Computed values

CaMg14Sb [Amm2] | r²SCAN | nearest neighbours (Mg–Mg) 3.10 Å | nearest neighbours (Mg–Sb) 3.14 Å | nearest neighbours (Ca–Sb) 3.16 Å
In$_2$NCl$_2$ [C2/m, #12] | r²SCAN+rVV10 | electrons per atom (filled shells, In 5s) 1.6 | band centre from the valence band top (filled shells, In 5s) -3.54 eV | electrons per atom (filled shells, In 5p) 0.9 | band centre from the valence band top (filled shells, In 5p) -3.44 eV | electrons per atom (filled shells, N 2p) 3.0 | band centre from the valence band top (filled shells, N 2p) -7.03 eV
calcium metaborate dihydrate [C2/c, #15], electron carriers | r²SCAN with spin–orbit coupling | Seebeck coefficient at 300 K (doping 1e+18 per cm³) -418 μV/K | Seebeck coefficient at 300 K (doping 1e+19 per cm³) -226 μV/K | Seebeck coefficient at 300 K (doping 1e+20 per cm³) -76 μV/K
NbAgCs$_2$O$_4$ [I$\bar{4}$, #82] | r²SCAN | energy above hull 58 meV/atom | cohesive energy 4.77 eV/atom | density 5.15 g/cm³